Zr2Fe2Ga in P4/mbm | r2SCAN+SOC | spin magnetisation: 0.44 T
CuMgMn$_3$O$_8$ in C2/m | r2SCAN+SOC | spin magnetisation: 0.65 T
CoNi$_{14}$Cu in Amm2 | r2SCAN+SOC | spin magnetisation: 0.84 T
YTiCo$_{11}$ in Imm2 | r2SCAN+SOC | spin magnetisation: 1.26 T; vs measured: YTiCo11 (I4/mmm): saturation magnetisation 0.93 T (298 K, spontaneous magnetic polarisation Js)
Ni9GaSi2 in P4/mmm | r2SCAN+SOC | spin magnetisation: 0.13 T
VFeNi$_{14}$ in P4/mmm | r2SCAN+SOC | spin magnetisation: 0.74 T
MnVF$_6$ in P$\bar{1}$ | r2SCAN+SOC | spin magnetisation: 0.66 T
FeNi14Ge in Amm2 | r2SCAN+SOC | spin magnetisation: 0.83 T
Ni$_7$Pt$_5$ in Pmmm | r2SCAN+SOC | spin magnetisation: 0.61 T
Ni$_2$FeTe$_2$ in P2$_1$/m | r2SCAN+SOC | spin magnetisation: 0.38 T
Th2Zn17-type Y$_2$Co$_{17}$ | r2SCAN+SOC | spin magnetisation: 1.40 T; vs measured: saturation magnetisation 1.26 T (Th2Zn17 type)
NbCo$_2$Ni in R$\bar{3}$m | r2SCAN+SOC | spin magnetisation: 0.24 T